Formula; Symmetry; Theory; Result
chalcopyrite AgGaSe₂; -; PBEsol; "unit cell volume 388.7 Å³; number of formula units Z 4; volume per atom 24.30 Å³"
SrCa3Zn2N4; Amm2; PBE+D3(BJ); "unit cell volume 332.8 Å³; number of formula units Z 2"
Al1 In1 Se3; C2/m; vdW-DF-cx; unit cell volume (Z = 4) 533.6 Å³
GaAlS3; Cc; r²SCAN; unit cell volume (Z = 4) 438.2 Å³
Al2 Ga6 N5 Sb3; R3m; PET-OMAD-S (machine-learned potential); "unit cell volume (hexagonal axes, Z = 3) 775.7 Å³; volume per atom 16.16 Å³"
Ge1 Hf2 O6; P3̄m1; r²SCAN; "unit cell volume 91.90 Å³; number of formula units Z 1"
Au2 Ba1 O2; I4₁/amd; r2SCAN+D3(BJ)-ATM; "unit cell volume (20 atoms) 377.8 Å³; volume per atom 18.89 Å³"
At1 H4 N1; P4̄3m; rVV10; "unit cell volume 84.90 Å³; number of formula units Z 1; volume per atom 14.15 Å³"
Ag2 Al2 Cd1 In1 Sc2; Cmmm; PET-MAD-S 1.6 (machine-learned potential); "unit cell volume 308.7 Å³; number of atoms in the cell 16"
Ac2 O4; C2/m; r²SCAN; unit cell volume (Z = 2) 206.8 Å³
As1 Cu1 S2; Pna2₁; r²SCAN; "unit cell volume 338.7 Å³; number of atoms in the cell 16"
Si₃C₃H₄; Imm2; r²SCAN; "unit cell volume (Z = 6) 652.2 Å³; volume per atom 10.87 Å³"
Al5 Ni1 Ru4; P4/mmm; r²SCAN; "unit cell volume 129.9 Å³; number of atoms in the cell 10"
CaBe2Al2P4; P-3m1; r²SCAN; "unit cell volume 162.6 Å³; number of atoms in the cell 9"
WIrAl3; I4mm; PET-OMat-S (machine-learned potential); "unit cell volume 147.2 Å³; number of atoms in the cell 10"
Ag1 Eu1 Mo2 O8; I4̄; r²SCAN; "unit cell volume 316.6 Å³; number of formula units Z 2"